DFT results

Mg<sub>5</sub>Pd<sub>4</sub>Ag [P4/mmm]; r2SCAN meta-GGA; reflectance (450 nm): 57 %; reflectance (550 nm): 67 %; reflectance (633 nm): 79 %; reflectance (650 nm): 81 %
AcAuZn [P63/mmc]; r2SCAN meta-GGA; reflectance (450 nm): 53 %; reflectance (550 nm): 71 %; reflectance (633 nm): 76 %; reflectance (650 nm): 76 %
Nb<sub>3</sub>C<sub>2</sub>S [P6<sub>3</sub>/mmc]; r2SCAN meta-GGA; reflectance (450 nm): 59 %; reflectance (550 nm): 66 %; reflectance (633 nm): 70 %; reflectance (650 nm): 70 %
Cs<sub>3</sub>In<sub>2</sub>I<sub>5</sub>Br<sub>2</sub> [I4/mmm]; r2SCAN+rVV10; reflectance (450 nm): 11 %; reflectance (550 nm): 11 %; reflectance (633 nm): 7 %; reflectance (650 nm): 7 %